DFT results

formula; space group; case; theory; result
FeAl2SiN4; Pmn21, no. 31; -; r²SCAN; "shear modulus μ 110 GPa; elastic modulus 282 GPa"
TaV2Mo2C3(1 1 2) slab; I4/mmm, no. 139; -; GGA-PBEsol; surface energy σ 2.40 J/m^2
hexagonal BaNiO3(10-10)/TiO2(101) [P42/mnm] interface; -; -; r2SCAN+rVV10; "W_sep 0.625 J/m^2; shortest interfacial contact distance 2.35 Å; interface dipole potential step ΔV -2.37 eV"
high-pressure clinoenstatite (MgSiO3); -; cobalt on the magnesium site (Co(Mg)), Wyck. 4e, frac. coords [0, 0.1, 0.25]; r2SCAN with HSE06 band edges; "transition level ε(+/2+) measured down from the CBM 6.59 eV; transition level ε(0/+) measured from the VBM 2.05 eV; transition level ε(0/+) measured down from the CBM 4.59 eV; transition level ε(-/0) measured from the VBM 5.59 eV; transition level ε(-/0) measured down from the CBM 1.05 eV"